Computed values

compound & theory & remark & result \\
\hline
glassy Na$_{2}$O-SiO$_{2}$ (25 mol% Na$_{2}$O, balance SiO$_{2}$) & r2SCAN+rVV10 & a learned potential made the glass; this method failed its lab check; its conductivities tend to be low & Allen–Feldman κ at 100 K 0.414 W/m-K; Allen–Feldman κ at 150 K 0.549 W/m-K; Allen–Feldman κ at 200 K 0.638 W/m-K; Allen–Feldman κ at 250 K 0.701 W/m-K; Allen–Feldman κ at 400 K 0.813 W/m-K; Allen–Feldman κ at 500 K 0.854 W/m-K \\
glassy antimony-selenium (10 at.% Sb and 90 at.% Se) & r2SCAN+rVV10 & a learned potential made the glass; this method failed its lab check; its conductivities tend to be low & Allen–Feldman κ at 100 K 0.122 W/m-K; Allen–Feldman κ at 150 K 0.127 W/m-K; Allen–Feldman κ at 200 K 0.129 W/m-K; Allen–Feldman κ at 250 K 0.130 W/m-K; Allen–Feldman κ at 400 K 0.132 W/m-K; Allen–Feldman κ at 500 K 0.132 W/m-K \\
amorphous La48Hf44Zr8 oxide & r2SCAN+rVV10 & a learned potential made the glass; this method failed its lab check; its conductivities tend to be low & Allen–Feldman κ at 100 K 0.412 W/m-K; Allen–Feldman κ at 150 K 0.552 W/m-K; Allen–Feldman κ at 200 K 0.651 W/m-K; Allen–Feldman κ at 250 K 0.719 W/m-K; Allen–Feldman κ at 400 K 0.820 W/m-K; Allen–Feldman κ at 500 K 0.850 W/m-K \\
glassy Al$_{0.51}$Si$_{0.39}$K$_{0.1}$O$_{x}$ & r2SCAN+rVV10 & a learned potential made the glass; this method failed its lab check; its conductivities tend to be low & Allen–Feldman κ at 100 K 0.431 W/m-K; Allen–Feldman κ at 150 K 0.615 W/m-K; Allen–Feldman κ at 200 K 0.747 W/m-K; Allen–Feldman κ at 250 K 0.842 W/m-K; Allen–Feldman κ at 400 K 1.01 W/m-K; Allen–Feldman κ at 500 K 1.06 W/m-K \\
glassy Hf$_{0.51}$Al$_{0.36}$Zr$_{0.13}$O$_{x}$ & r2SCAN+rVV10 & a learned potential made the glass; this method failed its lab check; its conductivities tend to be low & Allen–Feldman κ at 600 K 1.05 W/m-K \\
glassy silicon-carbon-nitrogen (49 at.% Si, 40 at.% C and 11 at.% N, 2.613 g/cc) & r2SCAN+rVV10 & a learned potential made the glass; the glass is under strong stress; this method failed its lab check; its conductivities tend to be low & Allen–Feldman κ at 100 K 0.518 W/m-K; Allen–Feldman κ at 150 K 0.813 W/m-K; Allen–Feldman κ at 200 K 1.02 W/m-K; Allen–Feldman κ at 250 K 1.17 W/m-K; Allen–Feldman κ at 400 K 1.40 W/m-K; Allen–Feldman κ at 500 K 1.47 W/m-K \\
amorphous As50Ga17Te33 & r2SCAN+rVV10 & a learned potential made the glass; this method failed its lab check; its conductivities tend to be low & Allen–Feldman κ at 100 K 0.138 W/m-K; Allen–Feldman κ at 150 K 0.146 W/m-K; Allen–Feldman κ at 200 K 0.149 W/m-K; Allen–Feldman κ at 250 K 0.151 W/m-K; Allen–Feldman κ at 400 K 0.153 W/m-K; Allen–Feldman κ at 500 K 0.153 W/m-K \\
amorphous In17Ge15Se68 & r2SCAN+rVV10 & a learned potential made the glass; this method failed its lab check; its conductivities tend to be low & Allen–Feldman κ at 100 K 0.140 W/m-K; Allen–Feldman κ at 150 K 0.148 W/m-K; Allen–Feldman κ at 200 K 0.152 W/m-K; Allen–Feldman κ at 250 K 0.154 W/m-K; Allen–Feldman κ at 400 K 0.156 W/m-K; Allen–Feldman κ at 500 K 0.157 W/m-K \\
glassy Ge–As–Se (42 at.% Ge, 28 at.% As and 30 at.% Se) & r2SCAN+rVV10 & a learned potential made the glass; this method failed its lab check; its conductivities tend to be low & Allen–Feldman κ at 600 K 0.219 W/m-K \\
glassy La$_{0.43}$Al$_{0.37}$Hf$_{0.2}$O$_{x}$ & r2SCAN+rVV10 & a learned potential made the glass; this method failed its lab check; its conductivities tend to be low & Allen–Feldman κ at 100 K 0.381 W/m-K; Allen–Feldman κ at 150 K 0.522 W/m-K; Allen–Feldman κ at 200 K 0.623 W/m-K; Allen–Feldman κ at 250 K 0.695 W/m-K; Allen–Feldman κ at 400 K 0.809 W/m-K; Allen–Feldman κ at 500 K 0.844 W/m-K \\
glassy Hf-La-Si-O-N (cation ratio Hf:La:Si = 50:39:11, N/(N+O) = 0.13) & r2SCAN+rVV10 & a learned potential made the glass; this method failed its lab check; its conductivities tend to be low & Allen–Feldman κ at 600 K 0.809 W/m-K \\
glassy Si–C–O (75 at.% Si, 17 at.% C and 8 at.% O, 2.451 g/cc) & r2SCAN+rVV10 & a learned potential made the glass; this method failed its lab check; its conductivities tend to be low & Allen–Feldman κ at 600 K 0.814 W/m-K \\
glassy Al$_{0.57}$Sr$_{0.43}$O$_{x}$ & r2SCAN+rVV10 & a learned potential made the glass; this method failed its lab check; its conductivities tend to be low & Allen–Feldman κ at 600 K 0.865 W/m-K \\
glassy La$_{0.63}$Zr$_{0.16}$Hf$_{0.12}$Ti$_{0.09}$O$_{x}$ & r2SCAN+rVV10 & a learned potential made the glass; this method failed its lab check; its conductivities tend to be low & Allen–Feldman κ at 600 K 0.854 W/m-K \\
glassy Ge–S (36 at.% Ge and 64 at.% S) & r2SCAN+rVV10 & a learned potential made the glass; this method failed its lab check; its conductivities tend to be low & Allen–Feldman κ at 600 K 0.249 W/m-K \\
amorphous Hf60Sc30Al10 oxynitride with 31% N & r2SCAN+rVV10 & a learned potential made the glass; this method failed its lab check; its conductivities tend to be low & Allen–Feldman κ at 100 K 0.389 W/m-K; Allen–Feldman κ at 150 K 0.548 W/m-K; Allen–Feldman κ at 200 K 0.669 W/m-K; Allen–Feldman κ at 250 K 0.758 W/m-K; Allen–Feldman κ at 400 K 0.902 W/m-K; Allen–Feldman κ at 500 K 0.947 W/m-K \\
glassy yttrium-silicon-oxygen (18.2 at.% Y, 18.2 at.% Si and 63.6 at.% O) & r2SCAN+rVV10 & a learned potential made the glass; this method failed its lab check; its conductivities tend to be low & Allen–Feldman κ at 100 K 0.412 W/m-K; Allen–Feldman κ at 150 K 0.549 W/m-K; Allen–Feldman κ at 200 K 0.640 W/m-K; Allen–Feldman κ at 250 K 0.703 W/m-K; Allen–Feldman κ at 400 K 0.810 W/m-K; Allen–Feldman κ at 500 K 0.847 W/m-K \\
glassy SiZnO$_{x}$ (Si:Zn = 82:18) & r2SCAN+rVV10 & a learned potential made the glass; this method failed its lab check; its conductivities tend to be low & Allen–Feldman κ at 100 K 0.439 W/m-K; Allen–Feldman κ at 150 K 0.599 W/m-K; Allen–Feldman κ at 200 K 0.709 W/m-K; Allen–Feldman κ at 250 K 0.789 W/m-K; Allen–Feldman κ at 400 K 0.932 W/m-K; Allen–Feldman κ at 500 K 0.984 W/m-K \\
glassy Si$_{0.74}$Ba$_{0.26}$O$_{x}$ & r2SCAN+rVV10 & a learned potential made the glass; this method failed its lab check; its conductivities tend to be low & Allen–Feldman κ at 600 K 0.758 W/m-K \\
glassy Al$_{0.58}$Zr$_{0.35}$Hf$_{0.07}$O$_{x}$ & r2SCAN+rVV10 & a learned potential made the glass; this method failed its lab check; its conductivities tend to be low & Allen–Feldman κ at 600 K 1.36 W/m-K \\
amorphous Ge20Se48Te32 & r2SCAN+rVV10 & a learned potential made the glass; this method failed its lab check; its conductivities tend to be low & Allen–Feldman κ at 600 K 0.128 W/m-K \\
glassy TaScO$_{x}$ (Ta:Sc = 89:11) & r2SCAN+rVV10 & a learned potential made the glass; this method failed its lab check; its conductivities tend to be low & Allen–Feldman κ at 600 K 0.796 W/m-K \\
glassy Bi$_{0.39}$Ta$_{0.37}$Zr$_{0.24}$O$_{x}$ & r2SCAN+rVV10 & a learned potential made the glass; this method failed its lab check; its conductivities tend to be low & Allen–Feldman κ at 600 K 0.773 W/m-K \\
glassy Zn$_{0.49}$Ga$_{0.25}$Zr$_{0.2}$In$_{0.06}$O$_{x}$ & r2SCAN+rVV10 & a learned potential made the glass; this method failed its lab check; its conductivities tend to be low & Allen–Feldman κ at 100 K 0.471 W/m-K; Allen–Feldman κ at 150 K 0.620 W/m-K; Allen–Feldman κ at 200 K 0.721 W/m-K; Allen–Feldman κ at 250 K 0.790 W/m-K; Allen–Feldman κ at 400 K 0.896 W/m-K; Allen–Feldman κ at 500 K 0.928 W/m-K \\